Simulation summary

[PBE] tetragonal Mo-Cr compound Mo₂Cr in I4/mmm, (1 1 0) face, 10.9 Å thin film (remark: doubtful): mean distance to the nearest neighbour = 2.547 Å, distance between the film's outermost nuclei = 8.583 Å, shortest distance between two atoms = 2.464 Å